SevenNet-0+D3(BJ) (machine-learned potential) gives NaHfPO$_{5}$ (C2/c, no. 15) a volume of the unit cell of 403.8 Å³ and a number of atoms in the cell of 32.

DFT (PBE) predicts that Rb$_{2}$GeS$_{3}$ (C2/m, no. 12) has a volume of the unit cell (Z = 4) of 779.5 Å³.

vdW-DF-cx predicts that Hf$_{2}$SeS$_{2}$ (P3m1, no. 156) has a volume of the unit cell of 103.6 Å³ and a number of formula units Z of 1.

r2SCAN meta-GGA predicts that VCrGe2 (P21) has a volume of the unit cell of 116.7 Å³ and a number of atoms in the cell of 8.

PET-MAD-S 1.6 (machine-learned potential) gives CaHfIrAl (F$\bar{4}$3m, no. 216) a volume of the unit cell of 285.8 Å³ and a number of atoms in the cell of 16.

r2SCAN meta-GGA predicts that YPd$_{3}$ (I4/mmm, no. 139) has a volume of the unit cell (Z = 4) of 276.2 Å³.

PET-OMat-S (machine-learned potential) gives CaAgSn$_{3}$ (I4mm, no. 107) a volume of the unit cell (10 atoms) of 281.1 Å³.

rVV10 predicts that TiZr$_{2}$S$_{3}$Se$_{3}$ (P3m1, no. 156) has a volume of the unit cell of 211.1 Å³, a number of atoms in the cell of 9 and a volume per atom of 23.46 Å³.

DFT (PBEsol) gives Pb$_{4}$Sn$_{2}$Nb$_{2}$O$_{13}$ (Imm2, no. 44) a volume of the unit cell of 596.3 Å³ and a number of atoms in the cell of 42.

PET-OMat-S (machine-learned potential) predicts that Ni2In-type MnCoGe has a volume of the unit cell of 73.84 Å³ and a number of atoms in the cell of 6.

HSE06 hybrid DFT predicts that Ba$_{2}$ZnF$_{6}$ (Fm$\bar{3}$m, no. 225) has a volume of the unit cell of 549.4 Å³ and a number of atoms in the cell of 36.

r2SCAN+rVV10 gives K$_{2}$HgTe$_{2}$ (C2/m, no. 12) a volume of the unit cell of 409.1 Å³ and a number of atoms in the cell of 10.